First-principles data

* ZrNb2C3 (zirconium niobium carbide) (Immm): isotropic Eliashberg theory in r²SCAN isotropic Migdal–Eliashberg critical temperature 9.2 K
* NiZnSi (nickel zinc silicide) (P4/nmm): isotropic Eliashberg theory in r²SCAN isotropic Migdal–Eliashberg critical temperature 1.1 K